First-principles data

| crystal | space group | case | functional | remark | result |
|---|---|---|---|---|---|
| rhombohedral ScCuTe2 | R3m | p-type transport | HSE06+SOC | - | Seebeck coefficient (1e+18 cm⁻³ doping, 300 K) 364 uV/K; Seebeck coefficient (1e+19 cm⁻³ doping, 300 K) 189 uV/K; Seebeck coefficient (1e+20 cm⁻³ doping, 300 K) 62 uV/K |
| pseudowollastonite-type SrGeO3 | - | p-type transport | r2SCAN+SOC | - | Seebeck coefficient (1e+18 cm⁻³ doping, 300 K) 707 uV/K; Seebeck coefficient (1e+19 cm⁻³ doping, 300 K) 509 uV/K; Seebeck coefficient (1e+20 cm⁻³ doping, 300 K) 312 uV/K; Seebeck coefficient (1e+21 cm⁻³ doping, 300 K) 126 uV/K |
| orthorhombic CH3CsN2O | P212121 | p-type transport | r2SCAN+SOC | The holes are so heavy that they may hop rather than move in bands, which the calculation assumes | Seebeck coefficient (1e+18 cm⁻³ doping, 300 K) 700 uV/K; Seebeck coefficient (1e+19 cm⁻³ doping, 300 K) 502 uV/K; Seebeck coefficient (1e+20 cm⁻³ doping, 300 K) 307 uV/K; Seebeck coefficient (1e+21 cm⁻³ doping, 300 K) 135 uV/K |
| Sr2Ca2P2O | I4/mmm | electrons | HSE06+SOC | - | Seebeck coefficient (1e+18 cm⁻³ doping, 300 K) -361 uV/K; Seebeck coefficient (1e+19 cm⁻³ doping, 300 K) -175 uV/K; Seebeck coefficient (1e+20 cm⁻³ doping, 300 K) -51 uV/K |
| orthorhombic VCuRb2S4 | Fddd | free carriers (electrons) | r2SCAN+SOC | The undoped crystal's own electrons and holes change the coefficient by 10 μV/K or more up to 10¹⁸ per cm³ at 900 K, and the second set's often at heavier doping and lower temperature too. Those values hang on the gap, and on giving electrons and holes the same relaxation time. r2SCAN usually makes a gap too narrow | Seebeck coefficient (1e+18 cm⁻³ doping, 300 K) -687 uV/K; Seebeck coefficient (1e+19 cm⁻³ doping, 300 K) -489 uV/K; Seebeck coefficient (1e+20 cm⁻³ doping, 300 K) -292 uV/K; Seebeck coefficient (1e+21 cm⁻³ doping, 300 K) -106 uV/K |
| PtSeO3 | P21/m | electrons | HSE06+SOC | - | Seebeck coefficient (1e+18 cm⁻³ doping, 300 K) -624 uV/K; Seebeck coefficient (1e+19 cm⁻³ doping, 300 K) -426 uV/K; Seebeck coefficient (1e+20 cm⁻³ doping, 300 K) -232 uV/K; Seebeck coefficient (1e+21 cm⁻³ doping, 300 K) -75 uV/K |
| triclinic Zr3HfO8 | P-1 | free carriers (electrons) | HSE06+SOC | - | Seebeck coefficient (1e+18 cm⁻³ doping, 300 K) -595 uV/K; Seebeck coefficient (1e+19 cm⁻³ doping, 300 K) -397 uV/K; Seebeck coefficient (1e+20 cm⁻³ doping, 300 K) -208 uV/K; Seebeck coefficient (1e+21 cm⁻³ doping, 300 K) -62 uV/K |
| BiAlTeO6 | P-31c | electrons | r2SCAN+SOC | - | Seebeck coefficient (1e+18 cm⁻³ doping, 300 K) -404 uV/K; Seebeck coefficient (1e+19 cm⁻³ doping, 300 K) -214 uV/K; Seebeck coefficient (1e+20 cm⁻³ doping, 300 K) -75 uV/K; Seebeck coefficient (1e+21 cm⁻³ doping, 300 K) -48 uV/K |
| monoclinic MgSrB2O5 | P21/c | p-type transport | r2SCAN+SOC | The holes are so heavy that they may hop rather than move in bands, which the calculation assumes | Seebeck coefficient (1e+18 cm⁻³ doping, 300 K) 717 uV/K; Seebeck coefficient (1e+19 cm⁻³ doping, 300 K) 519 uV/K; Seebeck coefficient (1e+20 cm⁻³ doping, 300 K) 321 uV/K; Seebeck coefficient (1e+21 cm⁻³ doping, 300 K) 131 uV/K |
| LaBiO3 | R3c | electrons | HSE06+SOC | - | Seebeck coefficient (1e+18 cm⁻³ doping, 300 K) -653 uV/K; Seebeck coefficient (1e+19 cm⁻³ doping, 300 K) -455 uV/K; Seebeck coefficient (1e+20 cm⁻³ doping, 300 K) -263 uV/K; Seebeck coefficient (1e+21 cm⁻³ doping, 300 K) -95 uV/K |
| monoclinic Zr3Sr2O8 | C2/m | free carriers (electrons) | r2SCAN+SOC | - | Seebeck coefficient (1e+18 cm⁻³ doping, 300 K) -549 uV/K; Seebeck coefficient (1e+19 cm⁻³ doping, 300 K) -353 uV/K; Seebeck coefficient (1e+20 cm⁻³ doping, 300 K) -169 uV/K; Seebeck coefficient (1e+21 cm⁻³ doping, 300 K) -54 uV/K |
| Y3In3ZrSe8 | R-3m | electrons | HSE06+SOC | - | Seebeck coefficient (1e+18 cm⁻³ doping, 300 K) -511 uV/K; Seebeck coefficient (1e+19 cm⁻³ doping, 300 K) -314 uV/K; Seebeck coefficient (1e+20 cm⁻³ doping, 300 K) -127 uV/K; Seebeck coefficient (1e+21 cm⁻³ doping, 300 K) -35 uV/K |
| tetragonal ZrHfGe2O8 | I-4m2 | free carriers (electrons) | HSE06+SOC | - | Seebeck coefficient (1e+18 cm⁻³ doping, 300 K) -414 uV/K; Seebeck coefficient (1e+19 cm⁻³ doping, 300 K) -222 uV/K; Seebeck coefficient (1e+20 cm⁻³ doping, 300 K) -74 uV/K; Seebeck coefficient (1e+21 cm⁻³ doping, 300 K) -41 uV/K |
| orthorhombic AgTlS | Pnma | p-type transport | HSE06+SOC | - | Seebeck coefficient (1e+18 cm⁻³ doping, 300 K) 487 uV/K; Seebeck coefficient (1e+19 cm⁻³ doping, 300 K) 291 uV/K; Seebeck coefficient (1e+20 cm⁻³ doping, 300 K) 119 uV/K; Seebeck coefficient (1e+21 cm⁻³ doping, 300 K) 42 uV/K |
| monoclinic Hg2As3Br | C2/c | p-type transport | r2SCAN+SOC | The undoped crystal's own electrons and holes change the coefficient by 10 μV/K or more up to 10¹⁸ per cm³ at 900 K, and the second set's often at heavier doping and lower temperature too. Those values hang on the gap, and on giving electrons and holes the same relaxation time. r2SCAN usually makes a gap too narrow. HSE06 gives these bands a gap of 1.45 eV | Seebeck coefficient (1e+18 cm⁻³ doping, 300 K) 542 uV/K; Seebeck coefficient (1e+19 cm⁻³ doping, 300 K) 345 uV/K; Seebeck coefficient (1e+20 cm⁻³ doping, 300 K) 165 uV/K; Seebeck coefficient (1e+21 cm⁻³ doping, 300 K) 84 uV/K |
| tetragonal PtK2Br4 | P4/mmm | p-type transport | HSE06+SOC | - | Seebeck coefficient (1e+18 cm⁻³ doping, 300 K) 634 uV/K; Seebeck coefficient (1e+19 cm⁻³ doping, 300 K) 437 uV/K; Seebeck coefficient (1e+20 cm⁻³ doping, 300 K) 245 uV/K; Seebeck coefficient (1e+21 cm⁻³ doping, 300 K) 92 uV/K |